Calculated properties

Formula  Symmetry  Functional  Integrated solar absorptance A_sol of an optically flat surface [%]  −ε′/ε″ (633 nm)  Reflectance at 633 nm [%]  ΔR between polarizations at 633 nm [points]
Bi4GeS4  P-3m1  r2SCAN+D4  56  0.00  43  9